Calculated properties

PBEsol+DMFT run on Ti3SnC (Pm-3m) finished: maximum dynamically screened moment of a d shell in the paramagnetic state = 0.250 Bohr magnetons, largest equal-time local magnetic moment of any d shell = 1.630 Bohr magnetons, quasiparticle mass renormalisation = 1.273
PBEsol+DMFT run on manganese aluminum (Pm-3m, cubic), Pt(Mn) defect, with 6.25% platinum finished: maximum dynamically screened moment of a d shell in the paramagnetic state = 2.748 Bohr magnetons, largest equal-time local magnetic moment of any d shell = 3.078 Bohr magnetons
PBEsol+DMFT run on Ru7Ga3 (C2/m, monoclinic) finished: maximum dynamically screened moment of a d shell in the paramagnetic state = 0.456 Bohr magnetons, largest equal-time local magnetic moment of any d shell = 1.667 Bohr magnetons, quasiparticle mass renormalisation = 1.390
PBEsol+DMFT run on InAuNiSn (P3m1, trigonal) finished: maximum dynamically screened moment of a d shell in the paramagnetic state = 0.055 Bohr magnetons, largest equal-time local magnetic moment of any d shell = 0.959 Bohr magnetons, quasiparticle mass renormalisation = 1.128
PBEsol+DMFT run on BaMgLaRuO6 (I-4, tetragonal), Sr(Ba) defect, substitution level 1/4 (remark: not the ground state) finished: maximum dynamically screened moment of a d shell in the paramagnetic state = 2.328 Bohr magnetons, largest equal-time local magnetic moment of any d shell = 2.647 Bohr magnetons
PBEsol+DMFT run on Co3Ni3Ru2 (Pmmm, orthorhombic) finished: maximum dynamically screened moment of a d shell in the paramagnetic state = 0.606 Bohr magnetons, largest equal-time local magnetic moment of any d shell = 1.590 Bohr magnetons, quasiparticle mass renormalisation = 1.745
PBEsol+DMFT run on TaNb2Cr2N5 (Imm2), at 5 GPa finished: maximum dynamically screened moment of a d shell in the paramagnetic state = 2.498 Bohr magnetons, largest equal-time local magnetic moment of any d shell = 2.865 Bohr magnetons
PBEsol+DMFT run on vanadium(II) sulfide (Fm-3m, cubic) (remark: not the ground state) finished: maximum dynamically screened moment of a d shell in the paramagnetic state = 2.950 Bohr magnetons, largest equal-time local magnetic moment of any d shell = 3.078 Bohr magnetons
PBEsol+DMFT run on HfZrNi2Si4 (P4mm, tetragonal) finished: maximum dynamically screened moment of a d shell in the paramagnetic state = 0.087 Bohr magnetons, largest equal-time local magnetic moment of any d shell = 0.992 Bohr magnetons, quasiparticle mass renormalisation = 1.144
PBEsol+DMFT run on WIr3Co2 (C2/m), -2.25% uniaxial strain along [001], other dimensions held finished: maximum dynamically screened moment of a d shell in the paramagnetic state = 0.425 Bohr magnetons, largest equal-time local magnetic moment of any d shell = 1.529 Bohr magnetons, quasiparticle mass renormalisation = 1.419
PBEsol+DMFT run on NbPd6Zn (P4/mmm, tetragonal) finished: maximum dynamically screened moment of a d shell in the paramagnetic state = 0.066 Bohr magnetons, largest equal-time local magnetic moment of any d shell = 1.733 Bohr magnetons, quasiparticle mass renormalisation = 1.072
PBEsol+DMFT run on NiCo3 (Pmmm, orthorhombic) finished: maximum dynamically screened moment of a d shell in the paramagnetic state = 0.910 Bohr magnetons, largest equal-time local magnetic moment of any d shell = 1.652 Bohr magnetons, quasiparticle mass renormalisation = 2.425
PBEsol+DMFT run on MnIr2Ge (Fm-3m, cubic) finished: maximum dynamically screened moment of a d shell in the paramagnetic state = 3.784 Bohr magnetons, largest equal-time local magnetic moment of any d shell = 3.903 Bohr magnetons
PBEsol+DMFT run on CrIr3 (Pm-3m), Nb substituting for Cr, 1 in 8 finished: maximum dynamically screened moment of a d shell in the paramagnetic state = 1.291 Bohr magnetons, largest equal-time local magnetic moment of any d shell = 2.379 Bohr magnetons
PBEsol+DMFT run on V2MoS6 (C2/m) finished: maximum dynamically screened moment of a d shell in the paramagnetic state = 0.189 Bohr magnetons, largest equal-time local magnetic moment of any d shell = 1.779 Bohr magnetons, quasiparticle mass renormalisation = 1.192
PBEsol+DMFT run on FeGe2F6 (P-1, triclinic) finished: maximum dynamically screened moment of a d shell in the paramagnetic state = 3.917 Bohr magnetons, largest equal-time local magnetic moment of any d shell = 3.928 Bohr magnetons